First-principles data

Rb$_{5}$As$_{2}$Br$_{2}$ (Cmce, No. 64) by r2SCAN+rVV10 => Br 4p orbital occupancy per atom 5.8, centre of gravity of the occupied Br 4p states with respect to the top of the valence band -4.33 eV
VSb(PO$_{4}$)$_{2}$ (P2$_{1}$/m, No. 11) by r2SCAN+U => V 3d orbital occupancy per atom 3.1, centre of gravity of the occupied V 3d states with respect to the top of the valence band -2.14 eV, Sb 5s orbital occupancy per atom 1.7, centre of gravity of the occupied Sb 5s states with respect to the top of the valence band -6.68 eV, Sb 5p orbital occupancy per atom 1.3, centre of gravity of the occupied Sb 5p states with respect to the top of the valence band -5.50 eV
magnesium oxide (MgO$_{2}$) (Pa$\bar{3}$, No. 205) by DFT-r2SCAN => O 2p orbital occupancy per atom 4.7, centre of gravity of the occupied O 2p states with respect to the top of the valence band -3.07 eV
LaBi$_{2}$O$_{4}$Se (P4/mmm, No. 123) by DFT-r2SCAN => Bi 6p orbital occupancy per atom 1.5, occupied Bi 6p band centre relative to E$_{F}$ -3.54 eV, O 2p orbital occupancy per atom 4.9, occupied O 2p band centre relative to E$_{F}$ -2.40 eV, Se 4p orbital occupancy per atom 4.6, occupied Se 4p band centre relative to E$_{F}$ -0.93 eV
Ag$_{5}$PTe$_{4}$Br$_{2}$ (Amm2, No. 38) by r2SCAN+rVV10 => Ag 4d orbital occupancy per atom 9.9, centre of gravity of the occupied Ag 4d states with respect to the top of the valence band -3.66 eV, P 3p orbital occupancy per atom 3.3, Te 5s orbital occupancy per atom 1.8, centre of gravity of the occupied Te 5s states with respect to the top of the valence band -11.14 eV, Te 5p orbital occupancy per atom 4.4
Sc$_{4}$MgRu intermetallic (P4/mmm, No. 123) by DFT-r2SCAN => Sc 3d orbital occupancy per atom 1.9, occupied Sc 3d band centre relative to E$_{F}$ -1.12 eV, Ru 4d orbital occupancy per atom 7.6, occupied Ru 4d band centre relative to E$_{F}$ -2.00 eV
Zr$_{2}$Co intermetallic (Immm, No. 71) by DFT-r2SCAN => Zr 4d orbital occupancy per atom 3.1, occupied Zr 4d band centre relative to E$_{F}$ -1.86 eV, Co 3d orbital occupancy per atom 7.9, occupied Co 3d band centre relative to E$_{F}$ -2.03 eV
SrLaSe$_{2}$F (P4/nmm, No. 129) by r2SCAN+rVV10 => La 5d orbital occupancy per atom 1.6, centre of gravity of the occupied La 5d states with respect to the top of the valence band -2.20 eV, La 4f orbital occupancy per atom 0.2, centre of gravity of the occupied La 4f states with respect to the top of the valence band -1.30 eV, Se 4p orbital occupancy per atom 4.8, centre of gravity of the occupied Se 4p states with respect to the top of the valence band -1.53 eV
palladium rhodium telluride (Pd$_{2}$RhTe$_{6}$) (P$\bar{3}$1m, No. 162) by r2SCAN+rVV10 => Te 5p orbital occupancy per atom 4.1, occupied Te 5p band centre relative to E$_{F}$ -3.39 eV
ScFe$_{2}$Ga intermetallic (Pmma, No. 51) by DFT-r2SCAN => Sc 3d orbital occupancy per atom 1.9, occupied Sc 3d band centre relative to E$_{F}$ -1.94 eV, Fe 3d orbital occupancy per atom 6.8, occupied Fe 3d band centre relative to E$_{F}$ -2.47 eV, Ga 4s orbital occupancy per atom 1.3, occupied Ga 4s band centre relative to E$_{F}$ -6.82 eV
Sc$_{3}$Co$_{8}$Ga intermetallic (R3m, No. 160) by DFT-r2SCAN => Ga 4p orbital occupancy per atom 2.7, occupied Ga 4p band centre relative to E$_{F}$ -3.54 eV
Fe$_{3}$NiAl$_{4}$ intermetallic (P4/mmm, No. 123) by DFT-r2SCAN => Fe 3d orbital occupancy per atom 6.8, occupied Fe 3d band centre relative to E$_{F}$ -2.87 eV, Ni 3d orbital occupancy per atom 9.0, occupied Ni 3d band centre relative to E$_{F}$ -2.56 eV, Al 3p orbital occupancy per atom 2.5, occupied Al 3p band centre relative to E$_{F}$ -4.38 eV
BiCmCl$_{6}$ (C2, No. 5) by r2SCAN+rVV10 => Bi 6s orbital occupancy per atom 2.0, centre of gravity of the occupied Bi 6s states with respect to the top of the valence band -8.71 eV, Bi 6p orbital occupancy per atom 1.8, occupation number n_6d per Cm atom 1.7, occupation number n_5f per Cm atom 7.1, centroid of the occupied Cm 5f PDOS (VBM set to zero) -1.39 eV
Gd3NbO7 (Cmcm) by DFT-r2SCAN => Gd 5d orbital occupancy per atom 1.1, centre of gravity of the occupied Gd 5d states with respect to the top of the valence band -2.61 eV, Gd 4f orbital occupancy per atom 7.1, centre of gravity of the occupied Gd 4f states with respect to the top of the valence band -2.35 eV, Nb 4d orbital occupancy per atom 2.5, centre of gravity of the occupied Nb 4d states with respect to the top of the valence band -4.02 eV
barium hafnium chloride (BaHfCl$_{6}$) (C2/c, No. 15) by r2SCAN+rVV10 => Ba 5p orbital occupancy per atom 6.0, centre of gravity of the occupied Ba 5p states with respect to the top of the valence band -10.77 eV, Hf 5d orbital occupancy per atom 2.4, Cl 3p orbital occupancy per atom 5.5, centre of gravity of the occupied Cl 3p states with respect to the top of the valence band -1.47 eV
CaLa$_{4}$Ru$_{2}$ intermetallic (P2$_{1}$/m, No. 11) by DFT-r2SCAN => La 5d orbital occupancy per atom 2.2, occupied La 5d band centre relative to E$_{F}$ -1.83 eV, La 4f orbital occupancy per atom 0.2, occupied La 4f band centre relative to E$_{F}$ -1.94 eV, Ru 4d orbital occupancy per atom 7.4, occupied Ru 4d band centre relative to E$_{F}$ -2.31 eV
titanium silver boride (TiAgB) (P$\bar{3}$m1, No. 164) by DFT-r2SCAN => Ti 3d orbital occupancy per atom 2.9, occupied Ti 3d band centre relative to E$_{F}$ -2.08 eV, Ag 4d orbital occupancy per atom 9.8, occupied Ag 4d band centre relative to E$_{F}$ -4.82 eV, B 2p orbital occupancy per atom 2.6, occupied B 2p band centre relative to E$_{F}$ -5.04 eV
C$_{9}$H$_{11}$FN$_{2}$O$_{3}$ (P$\bar{1}$, No. 2) by r2SCAN+rVV10 => N 2p orbital occupancy per atom 3.4, centre of gravity of the occupied N 2p states with respect to the top of the valence band -5.84 eV, F 2p orbital occupancy per atom 5.2, centre of gravity of the occupied F 2p states with respect to the top of the valence band -5.73 eV
La₂ThTaO₆Cl₃ (#6) by DFT-r2SCAN => La 5d orbital occupancy per atom 1.1, centre of gravity of the occupied La 5d states with respect to the top of the valence band -2.48 eV, La 4f orbital occupancy per atom 0.2, centre of gravity of the occupied La 4f states with respect to the top of the valence band -1.44 eV, Th 6d orbital occupancy per atom 1.4, centre of gravity of the occupied Th 6d states with respect to the top of the valence band -2.93 eV
Fe$_{5}$O$_{3}$F$_{7}$ (C2, No. 5) by r2SCAN+U => Fe 3d orbital occupancy per atom 5.8, centre of gravity of the occupied Fe 3d states with respect to the top of the valence band -5.55 eV, O 2p orbital occupancy per atom 5.2, centre of gravity of the occupied O 2p states with respect to the top of the valence band -3.72 eV, F 2p orbital occupancy per atom 5.7, centre of gravity of the occupied F 2p states with respect to the top of the valence band -5.75 eV
NaCuHfSe$_{2}$S (Cmcm, No. 63) by DFT-r2SCAN => Cu 3d orbital occupancy per atom 9.7, centre of gravity of the occupied Cu 3d states with respect to the top of the valence band -2.54 eV, Hf 5d orbital occupancy per atom 2.7, Se 4p orbital occupancy per atom 4.8, centre of gravity of the occupied Se 4p states with respect to the top of the valence band -3.13 eV, S 3p orbital occupancy per atom 4.9
calcium copper aluminum sulfide (CaCu$_{2}$AlS$_{4}$) (I$\bar{4}$2m, No. 121) by DFT-r2SCAN => Cu 3d orbital occupancy per atom 9.6, occupied Cu 3d band centre relative to E$_{F}$ -2.38 eV, Al 3p orbital occupancy per atom 1.7, S 3p orbital occupancy per atom 5.0, occupied S 3p band centre relative to E$_{F}$ -3.51 eV
Sc$_{2}$RuZn$_{3}$ intermetallic (R$\bar{3}$m, No. 166) by DFT-r2SCAN => Sc 3d orbital occupancy per atom 2.0, occupied Sc 3d band centre relative to E$_{F}$ -1.79 eV, Ru 4d orbital occupancy per atom 7.8, occupied Ru 4d band centre relative to E$_{F}$ -2.17 eV, Zn 3d orbital occupancy per atom 9.9, occupied Zn 3d band centre relative to E$_{F}$ -7.45 eV
Ba$_{6}$TeSe$_{3}$Cl$_{2}$ (C2/m, No. 12) by r2SCAN+rVV10 => Se 4p orbital occupancy per atom 5.4, occupied Se 4p band centre relative to E$_{F}$ -3.90 eV, Cl 3p orbital occupancy per atom 5.8, occupied Cl 3p band centre relative to E$_{F}$ -6.59 eV